DFT results

compound	symmetry	case	functional	remark	result
Zr3N2	R3m, no. 160	-	DFT-PBEsol	-	lowest optical phonon at the zone centre (negative if imaginary) 84.87 cm⁻¹
ordered Ga0.8Al0.2As	R3m, no. 160	-	r2SCAN+rVV10	-	density 5.01 g/cm³; energy above competing phases 1 meV/atom; cohesive energy 3.59 eV/atom
InCrUO6	P-31c, no. 163	-	r2SCAN+U	-	effective density of valence states at 300 K 4.7e+20 per cm³; distance to the next valence band of its spin 0.00 eV; distance to the valence top of the other spin 0.72 eV
YB	Cmcm, no. 63	-	r2SCAN+rVV10	-	mean Bader basin volume (Y) 21.2 Å³; mean Bader basin volume (B) 15.3 Å³
Ba3Ga2N4	Pnna, no. 52	T/K = 300	DFT-r2SCAN	-	median free path (heat carriers) 7.6 nm; median speed (heat carriers) 2.0 km/s; median lifetime (heat carriers) 4.7 ps
RuB2(110)/MgMoO4(110) contact	-	-	r2SCAN+rVV10 with HSE06 band edges	this method failed a lab check: a barrier's change between two metals on one substrate	electron barrier 1.10 eV; hole barrier 4.01 eV
SrTc2O8	R-3, no. 148	-	DFT-r2SCAN	-	nearest neighbours (Tc–O) 1.71 Å; nearest neighbours (Sr–O) 2.53 Å
La2Ir5Ga4	Fmmm, no. 69	-	DFT-r2SCAN	-	mean Bader basin volume (La) 21.1 Å³; mean Bader basin volume (Ir) 22.1 Å³; mean Bader basin volume (Ga) 13.4 Å³
La2InGe2	Pbam, no. 55	-	DFT-r2SCAN	-	resistivity times mean free path along worst axis 88.6 ×10⁻¹⁶ Ω m²
Mg5InAl	C2/c	-	DFT-r2SCAN	-	field gradient Vzz (In) 13.9 ×10²¹ V/m²; field gradient's asymmetry (In) 0.36; quadrupole coupling size (In) 259 MHz; highest NQR line (In) 42.8 MHz; field gradient Vzz (Al) 2.82 ×10²¹ V/m²; field gradient's asymmetry (Al) 0.20
ordered PbGe0.75Sn0.25	Cm, no. 8	-	revTPSS	doubtful: it includes the strain energy of another functional's geometry	formation energy 0.25 eV per atom
HfTi2AgN	P4/mmm, no. 123	-	DFT-r2SCAN	-	interband ε2 (3 eV) 11; interband ε2 (5 eV) 8.2